DFT results

GGA-PBEsol predicts that CoFe [Pm-3m] has a magnetic moment of 4.42 μB per formula unit.

GGA-PBE gives MoB [P-6m2] a magnetic moment of 0.00 μB per formula unit.

r²SCAN predicts that K9Hg5TlTe5 [I-4] has a magnetic moment of 0.00 μB per formula unit.

r2SCAN+rVV10 gives BaSnS2 [R-3m] a magnetic moment of 0.00 μB per formula unit.

r2SCAN+rVV10 predicts that TeBr2Cl2 [C2/c] has a magnetic moment of 0.00 μB per formula unit.

GGA-PBEsol gives WMnAs [P4/nmm] (remark: not the ground state) a magnetic moment of 2.73 μB per formula unit.

HSE predicts that CuZn2AlS4 [I-42m] has a magnetic moment of 0.00 μB per formula unit.

r²SCAN gives Li4Co3WO8 [R-3m] (remark: another spin order may be lower) a magnetic moment of 9.01 μB per formula unit.

r2SCAN+rVV10 gives Sn3S13 [P21/m] a magnetic moment of 0.00 μB per formula unit.

r²SCAN gives K2Na3TlO4 [Pnnm] a magnetic moment of 0.00 μB per formula unit.

SOGGA predicts that Fe2Si [P-3m1] (remark: other calculations of this phase find no net moment) has a magnetic moment of 2.01 μB per formula unit.

r²SCAN predicts that NbW9 [P2/m] has a magnetic moment of 0.00 μB per formula unit.

r2SCAN+D3(BJ) predicts that VO2 [Fmm2] (remark: another spin order may be lower) has a magnetic moment of 0.82 μB per formula unit.

r²SCAN gives VCo [I41/amd] a magnetic moment of 0.00 μB per formula unit.

r2SCAN+rVV10 predicts that NiCO3·5H2O [P1] (remark: the magnetic order is undecided) has a magnetic moment of 2.0 μB per formula unit.

GGA-PBEsol gives Cu3Au-type MnNi3 a magnetic moment of 4.52 μB per formula unit.

r²SCAN predicts that La4ReI5 [C2/m] has a magnetic moment of 0.00 μB per formula unit.

r2SCAN+rVV10 predicts that NaI [F-43m] has a magnetic moment of 0.00 μB per formula unit.

r2SCAN+U+rVV10 predicts that HfVCl6 [P-31c] has a magnetic moment of 0.00 μB per formula unit.

r2SCAN+U gives Fe14(BF4)3F39 [R3] a magnetic moment of 10.00 μB per formula unit.

r2SCAN+U gives CsNpBr4 [Cmcm] a magnetic moment of 0.00 μB per formula unit.

r²SCAN gives CuVO3 [R-3c] a magnetic moment of 0.00 μB per formula unit.

r²SCAN gives WCo2Ir [Cmcm] a magnetic moment of 0.00 μB per formula unit.

r2SCAN+U predicts that Ni3NbO6 [P21/c] has a magnetic moment of 1.0 μB per formula unit.